Formula	Symmetry	System	Theory	Result	lab value
2H-SnS2	-	-3% biaxial strain parallel to (0001)	r2SCAN+D3(BJ)	calculated minimum direct band gap 2.267 eV	unstrained SnS2 (CdI2 type, P-3m1): smallest direct gap = 2.88 eV (single crystal, forbidden direct transitions, optical absorption)
P4S	Pmmn, orthorhombic	-	r2SCAN+rVV10	average volume per atom 22.3 Å3/atom	-
Rb2CdO2	Pbcn, orthorhombic	-	DFT (PBE)	E_form -1.08 eV per atom	-
TaNbC2	P-6m2, hexagonal	-	DFT (PBE)	average volume per atom 11.6 Å3/atom	-